DFT results

At the AMSET without the carriers' screening of phonons (r²SCAN's bands fitted to HSE06's, with spin-orbit coupling) level, MgCN₂ in R-3m, no. 166 shows an AMSET-calculated electron mobility μe at 600 K of 5 cm² V⁻¹ s⁻¹, a (S²σ)_max (n-type, T = 600 K, AMSET) of 5.2 μW/(cm K²), a Seebeck coefficient calculated with AMSET at 600 K and an electron concentration of 10¹⁹ cm⁻³ of -442 μV K⁻¹, a maximum figure of merit zT under electron doping at 600 K using an assumed lattice thermal conductivity of 0.24, an AMSET electron mobility along the second-best axis at 600 K of 4 cm² V⁻¹ s⁻¹ and a Fröhlich scattering rate for electrons in the pristine material at 600 K of 396.7 per ps.